With r2SCAN, we obtain for HfCuGa (space group P63mc) an energy above the convex hull of 0.0 meV per atom, an E<sub>coh</sub> per atom of 4.83 eV atom⁻¹, a density of states at the Fermi level of 0.19 per eV per atom, a bare Sommerfeld coefficient of 1.38 mJ/(mol K²), a ρ of 10.72 g/cm^3 and a formation energy E<sub>f</sub> calculated with spin–orbit coupling (SOC) of -0.466 eV atom⁻¹. Calculations on La<sub>3</sub>Pt<sub>8</sub>Bi (space group R3m, no. 160) with r2SCAN yield an energy above the convex hull of 49 meV per atom, an E<sub>coh</sub> per atom of 5.92 eV atom⁻¹, a density of states at the Fermi level of 0.49 per eV per atom, a bare Sommerfeld coefficient of 13.8 mJ/(mol K²), a ρ of 15.14 g/cm^3 and a formation energy E<sub>f</sub> calculated with spin–orbit coupling (SOC) of -0.928 eV atom⁻¹. Calculations on Ba<sub>2</sub>Al<sub>7</sub>Si (space group P-4m2, no. 115) with r2SCAN yield an energy above the convex hull of 46 meV per atom, an E<sub>coh</sub> per atom of 3.64 eV atom⁻¹, a density of states at the Fermi level of 0.21 per eV per atom, a bare Sommerfeld coefficient of 5.0 mJ/(mol K²) and a ρ of 3.50 g/cm^3. Calculations on LaIrPdP<sub>2</sub> (space group P4/nmm, no. 129) with r2SCAN yield an energy above the convex hull of 0.0 meV per atom, an E<sub>coh</sub> per atom of 5.58 eV atom⁻¹, a density of states at the Fermi level of 0.34 per eV per atom, a bare Sommerfeld coefficient of 4.05 mJ/(mol K²), a ρ of 9.44 g/cm^3 and a formation energy E<sub>f</sub> calculated with spin–orbit coupling (SOC) of -1.186 eV atom⁻¹. In the lab, Co2Al5 (P63/mmc) shows a density of 4.329 g/cm³ (X-ray). Calculations on Co<sub>2</sub>Al<sub>5</sub> (space group P6<sub>3</sub>/mmc, no. 194) with r2SCAN yield an energy above the convex hull of 0.0 meV per atom, an E<sub>coh</sub> per atom of 4.32 eV atom⁻¹, a density of states at the Fermi level of 0.12 per eV per atom, a bare Sommerfeld coefficient of 2.03 mJ/(mol K²) and a ρ of 4.45 g/cm^3. With r2SCAN, we obtain for NiPt<sub>3</sub>Zn (space group C2/m, no. 12) an energy above the convex hull of 74 meV per atom, an E<sub>coh</sub> per atom of 4.89 eV atom⁻¹, a density of states at the Fermi level of 0.69 per eV per atom, a bare Sommerfeld coefficient of 8.15 mJ/(mol K²), a ρ of 16.72 g/cm^3 and a formation energy E<sub>f</sub> calculated with spin–orbit coupling (SOC) of -0.238 eV atom⁻¹. Calculations on Sc5RuRh4 (space group P4/mmm) with r2SCAN yield an energy above the convex hull of 6 meV per atom, an E<sub>coh</sub> per atom of 5.82 eV atom⁻¹, a density of states at the Fermi level of 0.27 per eV per atom, a bare Sommerfeld coefficient of 6.4 mJ/(mol K²) and a ρ of 7.44 g/cm^3. Calculations on Mg5WRh6 (space group Immm) with r2SCAN yield an energy above the convex hull of 0.0 meV per atom, an E<sub>coh</sub> per atom of 4.60 eV atom⁻¹, a density of states at the Fermi level of 0.35 per eV per atom, a bare Sommerfeld coefficient of 9.7 mJ/(mol K²), a ρ of 8.65 g/cm^3 and a formation energy E<sub>f</sub> calculated with spin–orbit coupling (SOC) of -0.503 eV atom⁻¹. With r2SCAN, we obtain for Hf<sub>3</sub>Sn (space group I4/mmm, no. 139) an energy above the convex hull of 14 meV per atom, an E<sub>coh</sub> per atom of 5.86 eV atom⁻¹, a density of states at the Fermi level of 0.56 per eV per atom, a bare Sommerfeld coefficient of 5.24 mJ/(mol K²), a ρ of 12.48 g/cm^3 and a formation energy E<sub>f</sub> calculated with spin–orbit coupling (SOC) of -0.275 eV atom⁻¹. Calculations on TaNbSe<sub>4</sub> (space group P-6m2, no. 187) with r2SCAN+rVV10 yield an energy above the convex hull of 2 meV per atom, an E<sub>coh</sub> per atom of 5.29 eV atom⁻¹, a density of states at the Fermi level of 0.32 per eV per atom, a bare Sommerfeld coefficient of 4.50 mJ/(mol K²), a ρ of 7.25 g/cm^3 and a formation energy E<sub>f</sub> calculated with spin–orbit coupling (SOC) of -0.970 eV atom⁻¹. With r2SCAN, we obtain for Fe<sub>2</sub>NiSi (space group F-43m, no. 216) an energy above the convex hull of 13 meV per atom, an E<sub>coh</sub> per atom of 4.97 eV atom⁻¹, a density of states at the Fermi level of 0.43 per eV per atom, a bare Sommerfeld coefficient of 4.08 mJ/(mol K²) and a ρ of 7.41 g/cm^3. Calculations on Mg<sub>2</sub>CuN (space group Cmcm, no. 63) with r2SCAN yield an energy above the convex hull of 214 meV per atom, an E<sub>coh</sub> per atom of 3.44 eV atom⁻¹, a density of states at the Fermi level of 0.19 per eV per atom, a bare Sommerfeld coefficient of 1.80 mJ/(mol K²) and a ρ of 3.89 g/cm^3.